Computed values

According to PBEsol, BaAu2P4 (No. 70) has a volume of the unit cell (56 atoms) of 1227 Å³ and a volume per atom of 21.90 Å³.
According to MACE-MPA-0 (machine-learned potential), Sc3In3HfSe8 (No. 166) has a unit cell volume (hexagonal axes, 45 atoms) of 1225 Å³ and a volume per atom of 27.22 Å³.
According to r²SCAN, MgSiAs2 (No. 156) has a conventional cell volume (Z = 1) of 95.92 Å³ and a volume per atom of 23.98 Å³.
According to r²SCAN, Mg3RhGa2 (No. 71) has a volume of the conventional unit cell of 214.2 Å³ and a number of atoms in the cell of 12.
According to r2SCAN+D3(BJ), YSeI (No. 59) has a cell volume of 212.1 Å³ and a number of atoms in the cell of 6.
According to r2SCANh, M'-YTaO4 (No. 13) has a unit cell volume of 146.4 Å³ and a number of atoms in the cell of 12.
At the PET-OMat-S (machine-learned potential) level, Pb4ZnS2Te3 (No. 8) shows a cell volume (Z = 2) of 656.3 Å³ and a volume per atom of 32.81 Å³.
According to r²SCAN, Li2In3Ge3 (No. 166) has a unit cell volume (hexagonal axes, 48 atoms) of 1097 Å³.
At the r²SCAN level, Ta2WMoP4 (No. 25) shows a cell volume of 120.8 Å³ and a number of formula units Z of 1.
According to PBE, HgTe (No. 194) has a unit-cell volume (Z = 2) of 151.1 Å³ and a volume per atom of 37.78 Å³.
According to r²SCAN, Ba3Sc2HfO8 (No. 123) has a volume of the unit cell (14 atoms) of 214.3 Å³ and a volume per atom of 15.31 Å³.
At the r²SCAN level, WCo4Ni15 (No. 123) shows a unit-cell volume (Z = 1) of 217.4 Å³.
According to B3LYP, LuGa3Al8P12 (P1) has a cell volume V (24 atoms) of 522.0 Å³ and a volume per atom of 21.75 Å³.
According to r²SCAN, Ba3Zn2Sn7 (Cmmm) has a unit-cell volume (Z = 2) of 715.0 Å³.
At the PBEsol level, WC-type TaC (No. 187) shows a unit cell volume (2 atoms) of 22.61 Å³.
According to BEEF-vdW, PtMn (No. 221) (remark: not the ground state) has a conventional cell volume (Z = 1) of 31.17 Å³ and a volume per atom of 15.59 Å³.